{"formula": "AgLuOSe", "sg": "Pmn2_1, No. 31", "xc": "r2SCAN+rVV10", "ρ [g/cm³]": 8.97, "energy relative to competing phases [meV/atom]": 49, "atomisation energy per atom [eV per atom]": 5.45}
{"formula": "WVN2", "sg": "Pmn2_1, No. 31", "case": "under biaxial strain of +3% in the (001) plane", "xc": "DFT (r2SCAN)", "volume per atom [Å³ per atom]": 11.6}
{"formula": "PdNa2Te", "sg": "Cmcm, No. 63", "xc": "DFT (r2SCAN)", "ρ [g/cm³]": 4.78, "atomisation energy per atom [eV per atom]": 2.88}
{"formula": "Ca6Co9Ni4Sb", "sg": "I4/mcm", "xc": "DFT (r2SCAN)", "heat of formation [eV per atom]": -0.15}